DFT results

[OFR2] CoCu3Ni2Ru (space group Imm2): computed energy band gap = 0.00 eV
[evGW@r2SCAN] Ag2GeMgS4 (space group I-42m): computed energy band gap = 2.51 eV
[HSE06] Ba2UN3 (space group Cmme): computed energy band gap = 0.61 eV
[HSE06] AsMnMo (space group F-43m): computed energy band gap = 0.00 eV
[HSE06] O5PW (space group Pna2_1): computed energy band gap = 0.80 eV
[B3LYP] AgBe4LiNa2Sb4 (space group C2/m): computed energy band gap = 1.45 eV
[HSE06] CaO9W3 (space group Cmcm): computed energy band gap = 0.00 eV
[HSE06] NiBrCl2 (space group P-1): computed energy band gap = 2.29 eV
[r²SCAN] Zn6Se5O (space group Pm), on the lattice of Zn6S5O: computed energy band gap = 0.63 eV
[HSE06] Ba3Si2As4 (space group C2/c): computed energy band gap = 0.68 eV
[HSE06] Bi3F6N (space group Pbcm): computed energy band gap = 3.97 eV
[HSE06] EuI3Rb (space group Cmcm): computed energy band gap = 3.14 eV
[HSE06] AgCsK2O (space group P4/mmm): computed energy band gap = 0.89 eV
[HSE06] Cu2CdGeTeSe3 (space group I-42m), randomly mixed alloy: computed energy band gap = 0.80 eV
[LDA] Al2InP3 (space group P6_322), biaxially strained by -1.2% in the (10-10) plane: computed energy band gap = 0.00 eV
[HSEsol] Nb3Ta3Te2 (space group R-3), 2/2 superlattice: computed energy band gap = 0.00 eV